Calculated properties

γ-Cu$_{2}$V$_{2}$O$_{7}$ (001) surface, outermost layer Cu, subsurface O
functional: r2SCAN meta-GGA
m$_{loc}$ of the uppermost Cu sites: 0.56 μB

calcium chromium nitride Ca$_{3}$CrN$_{3}$ [Cmcm], (110) slab, outermost layer Ca, subsurface N and Ca
functional: r2SCAN meta-GGA
m$_{loc}$ of the uppermost Cr sites: 0.02 μB